Simulation summary

Crystal	Space group	System	Theory	Remark	Result
francium yttrium copper sulfide (FrY2CuS4)	Cmcm	-	r²SCAN	-	CBM effective mass 0.65 m₀
1T-PtSe2	P-3m1	neutral Pt self-interstitial, 27-atom cell	r2SCAN+D3(BJ)	-	largest atomic shift in the host crystal 0.190 Å
RbCaZnCl5	C2/c	-	r2SCAN + spin-orbit coupling	-	spin splitting ΔEVB 0.00 meV; valence-band spin-splitting constant 0.00 eV Å; conduction-band spin splitting 0.00 meV; CB spin-splitting coefficient α 0.00 eV Å
CsRb3Tl2Ag2Te4	Pm	-	r²SCAN	-	minimum optical phonon frequency ω_min at the Γ point (imaginary modes negative) 21.06 cm⁻¹
intermetallic MgYRh2Sn2	P-3m1	-	HSE06	-	calculated energy band gap 0.00 eV
Pt2Ni2Cu2Al9	P-3m1	neutral Al vacancy (next to 6 Al, 4 Cu and 1 Pt), 45-atom cell, from the pure elements	HSE06	doubtful: it includes the strain energy of another functional's geometry	formation enthalpy 1.79 eV
palladium nickel fluoride (Pd2NiF8)	C2/m	-	HSE06	not the ground state	calculated energy band gap 0.00 eV
ordered In1.5Ga0.5O3	R3	-	HSE06	-	average volume per atom 11.8 Å³/atom
Pd(111) on MgSiN2(100) (β-NaFeO2 structure)	-	-	r2SCAN+rVV10	-	interface distance d_int 2.06 Å
HgCdSeS	R3m	S vacancy	DD-RSH-CAM	further charges may be stable	trap level Et − Ev (2+/0) 0.76 eV; trap depth Ec − Et (2+/0) 0.16 eV
zirconium tin oxide (ZrSnO4)	I41/a	-	r²SCAN	elastically unstable	C11 392 GPa; C12 148 GPa; C13 98.9 GPa; C33 288 GPa; C44 24.8 GPa; C66 -89.8 GPa
intermetallic NiRu2Ga3	P4/mmm	-	r²SCAN	-	450 nm reflectance 43 %; 550 nm reflectance 46 %; 633 nm reflectance 43 %; 650 nm reflectance 42 %
intermetallic Na6InSn2	R-3m	-	r²SCAN	-	formation enthalpy -0.22 eV/atom
LiAcPt2Sn2	P-3m1	-	r²SCAN	-	absorptive part of the interband relative permittivity at 0.5 eV 38; absorptive part of the interband relative permittivity at 0.75 eV 21; absorptive part of the interband relative permittivity at 1 eV 23; absorptive part of the interband relative permittivity at 1.25 eV 14; absorptive part of the interband relative permittivity at 1.5 eV 21; absorptive part of the interband relative permittivity at 2 eV 11
ThNiSn	F-43m	-	r²SCAN	-	mean onsite force constant of the thorium atoms 165 N/m; mean onsite force constant of the nickel atoms 63 N/m; mean onsite force constant of the tin atoms 123 N/m
CaCuP4O12	C2/c	(001) face, 2 O termination above O, from the bulk band edges	r²SCAN	-	CBM depth below vacuum 7.02 eV
CaH2P2O7	C2/c	at 600 K	r²SCAN	-	volumetric specific heat at constant volume 2.72 MJ/(m³ K)
struvite (NH4MgPO4·6H2O)	-	-	r2SCAN+rVV10	-	c-axis electron effective mass 0.51 m₀; electron effective mass along [100] 0.51 m₀; me*[010] 0.52 m₀
Ag5AuZn6	Cmmm	-	r²SCAN	-	calculated E_gap with SO coupling 0.00 eV
ordered Zr0.5Ti0.5	Pmma	-	r²SCAN	-	absorptive part of the interband relative permittivity at 0.5 eV 44; absorptive part of the interband relative permittivity at 0.75 eV 64; absorptive part of the interband relative permittivity at 1 eV 49; absorptive part of the interband relative permittivity at 1.25 eV 38; absorptive part of the interband relative permittivity at 1.5 eV 30; absorptive part of the interband relative permittivity at 2 eV 29
InAlP2	I-42d	holes	r2SCAN + spin-orbit coupling	-	Seebeck coefficient S at T = 600 K and doping concentration 1e+18 cm⁻³ 662 μV/K; Seebeck coefficient S at T = 600 K and doping concentration 1e+19 cm⁻³ 464 μV/K; Seebeck coefficient S at T = 600 K and doping concentration 1e+20 cm⁻³ 272 μV/K; Seebeck coefficient S at T = 600 K and doping concentration 1e+21 cm⁻³ 109 μV/K
indium ruthenium oxide (In2RuO6)	P-31m	-	r²SCAN	-	crystallographic density Dx 6.72 g/cm^3; signed distance to the hull of all other phases (positive above) 170 meV/atom; cohesive energy of the solid 4.39 eV/atom; total DOS at the Fermi energy 0.26 per eV per atom
inverse spinel MgGa2O4	Imma	n-type carriers	r2SCAN + spin-orbit coupling	-	Seebeck coefficient S at T = 600 K and doping concentration 1e+18 cm⁻³ -423 μV/K; Seebeck coefficient S at T = 600 K and doping concentration 1e+19 cm⁻³ -231 μV/K; Seebeck coefficient S at T = 600 K and doping concentration 1e+20 cm⁻³ -80 μV/K
BiRhS	P213	holes	r2SCAN + spin-orbit coupling	The undoped crystal's own electrons and holes change the coefficient by 10 μV/K or more up to 10¹⁹ per cm³ at 600 K and up to 10²⁰ at 900 K, and the second set's often at heavier doping and lower temperature too. Those values hang on the gap, and on giving electrons and holes the same relaxation time. r2SCAN usually makes a gap too narrow. HSE06 gives these bands a gap of 0.74 eV	maximum PF/τ at room temperature 16 ×10¹⁰ W/(m K² s); maximum PF/τ at 600 K 39 ×10¹⁰ W/(m K² s); maximum PF/τ at 900 K 54 ×10¹⁰ W/(m K² s)
La8GeSb3Te4	R-3m	-	r2SCAN+rVV10	-	density of states at the Fermi level 0.42 per eV per atom
P42/mnm ZnF2(110) on P63mc AlN(10-10)	-	-	r2SCAN+rVV10 with HSE06 band edges	-	valence band discontinuity ΔEv (positive if higher in the film) -2.26 eV; conduction band discontinuity ΔEc (positive if higher in the film) -1.75 eV
intermetallic YTi4Ru5	P4/mmm	-	r²SCAN	-	real part of the dielectric function at 633 nm 15; imaginary part of the dielectric function at 633 nm 37
interface between HfSn and 3C-SiC(110)	-	-	r²SCAN	-	γ_int 1.39 J m⁻²
zinc beryllium telluride (ZnBeTe2)	Pmn21	antisite Te on the Zn sublattice	r2SCAN+rVV10 with HSE06 band edges	-	ZPL for capture of a valence-band hole (initial charge state -1) 1.44 eV; Franck–Condon relaxation energy on hole trapping by the -1 charge state 0.70 eV; peak photon energy emitted if hole capture by the -1 charge state is radiative 0.74 eV; full width at half maximum of the emission band at room temperature for hole capture at charge -1 0.45 eV
cobalt silicide (CoSi)	Immm	+2.25% shear strain between [010] and [001]	MACE-MPA-0 (machine-learned potential)	-	elastic strain energy 2.106 meV/atom; σ_shear 2.676 GPa
GaAl(PO4)2	C2	-	r²SCAN	signs depend on the cell's orientation	d14 -5.9 pC/N; d16 -1.7 pC/N; d21 -1.2 pC/N; d22 -1.4 pC/N; d23 1.8 pC/N; d25 -6.2 pC/N
Cu3SnTe4	I-42m	-	r2SCAN+rVV10	-	average volume per atom 27.1 Å³/atom